r2SCAN+U run on Ba2NpNbO6 in C2/m finished: E_hull = 25 meV/atom, density ρ = 7.34 g/cm3
r2SCAN+rVV10 run on BrFIU in R3m, No. 160 finished: E_hull = 0.0 meV/atom, crystal binding energy relative to isolated atoms = 4.82 eV atom⁻¹, density ρ = 6.78 g/cm3, ΔEf with SOC = -2.307 eV atom⁻¹
r2SCAN+rVV10 run on Rb3Tl3CaCl8 in R-3m finished: E_hull = 42 meV/atom, crystal binding energy relative to isolated atoms = 3.42 eV atom⁻¹, density ρ = 3.77 g/cm3, ΔEf with SOC = -1.902 eV atom⁻¹
r2SCAN run on CsHfO₃Rb in Cmcm, No. 63 finished: E_hull = 20 meV/atom, crystal binding energy relative to isolated atoms = 5.40 eV atom⁻¹, density ρ = 5.75 g/cm3, ΔEf with SOC = -2.682 eV atom⁻¹
r2SCAN run on Na₈O₁₁Sn₄ in P1, No. 1 finished: E_hull = 53 meV/atom, crystal binding energy relative to isolated atoms = 4.10 eV atom⁻¹, density ρ = 4.78 g/cm3, ΔEf with SOC = -1.798 eV atom⁻¹
r2SCAN+rVV10 run on strontium monotelluride in P6₃/mmc, No. 194 finished: E_hull = 66 meV/atom, crystal binding energy relative to isolated atoms = 4.20 eV atom⁻¹, density ρ = 4.77 g/cm3, ΔEf with SOC = -1.966 eV atom⁻¹ [expt.: SrTe (Fm-3m): cohesive energy = 165 kcal/mol; SrTe (rock-salt, Fm-3m): density = 4.83 g/cm³]
r2SCAN+rVV10 run on Cl₆CuPb₂ in P2₁/c, No. 14 finished: E_hull = 13 meV/atom, crystal binding energy relative to isolated atoms = 3.25 eV atom⁻¹, density ρ = 5.20 g/cm3, ΔEf with SOC = -1.159 eV atom⁻¹
r2SCAN+rVV10 run on C17H11BCl2F2N2O2 in P-1 finished: E_hull = 299 meV/atom, crystal binding energy relative to isolated atoms = 5.29 eV atom⁻¹, density ρ = 1.70 g/cm3
r2SCAN+rVV10 run on NaLiMnTe2 in P3m1 finished: E_hull = 0.0 meV/atom, crystal binding energy relative to isolated atoms = 3.18 eV atom⁻¹, density ρ = 4.24 g/cm3, ΔEf with SOC = -0.929 eV atom⁻¹
r2SCAN run on CuOP₂Y₂ in C2/m, No. 12 finished: E_hull = 34 meV/atom, crystal binding energy relative to isolated atoms = 5.54 eV atom⁻¹, density ρ = 5.07 g/cm3
r2SCAN+rVV10 run on GeSe₃Ti in Pnma, No. 62 finished: E_hull = 10 meV/atom, crystal binding energy relative to isolated atoms = 4.29 eV atom⁻¹, density ρ = 5.00 g/cm3
r2SCAN run on AsBrCsF₃ in P1̄, No. 2 finished: E_hull = 0.0 meV/atom, crystal binding energy relative to isolated atoms = 3.48 eV atom⁻¹, density ρ = 3.90 g/cm3
r2SCAN+U+rVV10 run on C2H9CoNO7P2 in P-1 finished: E_hull = 89 meV/atom, density ρ = 2.42 g/cm3
r2SCAN+U run on Mg₂Mn₃O₈ in P6₃mc, No. 186 finished: E_hull = 21 meV/atom, density ρ = 4.28 g/cm3
r2SCAN+rVV10 run on Lu₂PbSe₄ in Pnma, No. 62 finished: E_hull = 4 meV/atom, crystal binding energy relative to isolated atoms = 4.98 eV atom⁻¹, density ρ = 7.89 g/cm3, ΔEf with SOC = -1.645 eV atom⁻¹ [expt.: density = 7.8206 g/cm³ (orthorhombic, calculated from X-ray cell)]
r2SCAN+U run on Cd3V4(PO4)6 in P-1 finished: E_hull = 0.0 meV/atom, density ρ = 4.08 g/cm3
r2SCAN+rVV10 run on MnSnTe₄Tl₂ in I4̄2m, No. 121 finished: E_hull = 0.0 meV/atom, crystal binding energy relative to isolated atoms = 3.09 eV atom⁻¹, density ρ = 7.07 g/cm3, ΔEf with SOC = -0.349 eV atom⁻¹
r2SCAN run on Cu₂MgSe₃SiTe in Cm, No. 8 finished: E_hull = 49 meV/atom, crystal binding energy relative to isolated atoms = 3.56 eV atom⁻¹, density ρ = 4.85 g/cm3, ΔEf with SOC = -0.549 eV atom⁻¹
r2SCAN run on Li4SnSiO6 in C2 finished: E_hull = 69 meV/atom, crystal binding energy relative to isolated atoms = 4.94 eV atom⁻¹, density ρ = 4.26 g/cm3, ΔEf with SOC = -2.327 eV atom⁻¹
r2SCAN+rVV10 run on Cd₄MgSe₅ in R3m, No. 160 finished: E_hull = 7 meV/atom, crystal binding energy relative to isolated atoms = 2.93 eV atom⁻¹, density ρ = 5.17 g/cm3
r2SCAN+rVV10 run on CaCl₆Sb in C2/m, No. 12 finished: E_hull = 93 meV/atom, crystal binding energy relative to isolated atoms = 3.19 eV atom⁻¹, density ρ = 2.82 g/cm3, ΔEf with SOC = -1.570 eV atom⁻¹
r2SCAN run on BaSn(PO4)2 in P-3 finished: E_hull = 0.0 meV/atom, crystal binding energy relative to isolated atoms = 5.49 eV atom⁻¹, density ρ = 4.51 g/cm3, ΔEf with SOC = -2.588 eV atom⁻¹ [expt.: BaSn(PO4)2 (C2/m): density = 4.369 g/cm³ (single crystal, 298 K, X-ray density, single-crystal X-ray diffraction)]
r2SCAN run on AcAsHLi in P4/nmm, No. 129 finished: E_hull = 0.0 meV/atom, crystal binding energy relative to isolated atoms = 3.71 eV atom⁻¹, density ρ = 6.64 g/cm3, ΔEf with SOC = -1.131 eV atom⁻¹
r2SCAN+rVV10 run on C3H8ON2 in Fdd2 finished: E_hull = 96 meV/atom, crystal binding energy relative to isolated atoms = 4.22 eV atom⁻¹, density ρ = 1.24 g/cm3